Calculated properties

Within HSE06, NaRaSeF in P4/nmm is found to have a magnetic moment of 0.00 μB/formula unit.
CuFeSc₂O₅ in R3m was studied in r2SCAN+U, where its magnetic moment equals 0.00 μB/formula unit.
gamma-MnO(OH) was studied in r2SCAN+U, where its magnetic moment equals 0.00 μB/formula unit.
Mg₂Pd₄Si in P4/mmm was studied in r2SCAN, where its magnetic moment equals 0.00 μB/formula unit.
Ba2Sr4Ni2SO7 in P-1 was studied in HSE06 (remark: another spin order may be lower), where its magnetic moment equals 4.0 μB/formula unit.
Within r2SCAN, AlZrF₇ in Cmme is found to have a magnetic moment of 0.00 μB/formula unit.
Within r2SCAN, GeSi₇ in P4̄3m is found to have a magnetic moment of 0.00 μB/formula unit.
Within LDA, BaVNiP₂ in I4̄m2 is found to have a magnetic moment of 0.91 μB/formula unit.
Within r2SCAN+rVV10, LaFeTe₃ in Pm3̄m (remark: another spin order may be lower) is found to have a magnetic moment of 3.37 μB/formula unit.
Within r2SCAN+rVV10, CaTl₃ in Pm3̄m is found to have a magnetic moment of 0.00 μB/formula unit.
NaLi₂CrO₄ in I4̄2m was studied in PBEsol (remark: other calculations of this phase find no net moment), where its magnetic moment equals 1.00 μB/formula unit.
Within r2SCAN, KRhZn₄ in P4/mmm is found to have a magnetic moment of 0.00 μB/formula unit.